Computed values

MgGaSn2 (space group P4/mmm) was studied in r2SCAN meta-GGA, where its cell volume equals 92.36 Å³ and its number of formula units Z equals 1.

Hf1 Sc1 Te2 (space group P63/mmc) was studied in r2SCAN meta-GGA, where its volume of the conventional unit cell (Z = 2) equals 193.7 Å³.

Fe (space group Fm-3m) was studied in DFT-LDA (remark: doubtful), where its cell volume equals 38.60 Å³ and its number of atoms in the cell equals 4.

Ca1 Ge1 In2 (space group P4/mmm) was studied in r2SCAN meta-GGA, where its unit cell volume equals 95.32 Å³, its number of atoms in the cell equals 4 and its volume per atom equals 23.83 Å³.

Ba6 Cu3 Ge4 Li7 Mg1 S24 Si2 (space group P2) was studied in r2SCAN meta-GGA, where its volume of the unit cell equals 1066 Å³ and its number of formula units Z equals 1.

Within r2SCAN+rVV10, K4 Sc1 Te8 Y3 (space group R-3m) is found to have a volume of the unit cell (hexagonal axes) of 1644 Å³ and a number of atoms in the cell of 48.

Al4 In1 P1 Sb4 (space group Cm) was studied in HSE06 hybrid DFT, where its unit-cell volume equals 565.0 Å³, its number of formula units Z equals 2 and its volume per atom equals 28.25 Å³.

Within DFT (PBEsol), Ag2 P1 Rb1 S4 (space group I-42m) is found to have a unit cell volume of 358.8 Å³, a number of formula units Z of 2 and a volume per atom of 22.42 Å³.